First-principles data

Zn2MnAl3S8 (R-3m, #166) was studied in r2SCAN, where its mean Bader charge (Zn) equals 0.98 e, its mean Bader charge (Mn) equals 1.36 e, its mean Bader charge (Al) equals 2.38 e and its mean Bader charge (S) equals -1.31 e.
Pd3CuNi2In6 (R-3) was studied in SevenNet-l3i5 (machine-learned potential), where its elastic constant C44 equals 36.81 GPa and its Poisson's ratio (Hill average) equals 0.437.
Within r2SCAN+rVV10, a self-trapped hole in SnB2O3F2 (P31m, #157) is found to have a trapping energy of 0.83 eV, a level above valence band of 2.10 eV, a distortion energy of 1.27 eV and a hopping barrier of 0.39 eV.
AgAuGa2O4 (P-6m2, #187) was studied in r2SCAN, where its r2SCAN gap without the coupling equals 0.08 eV.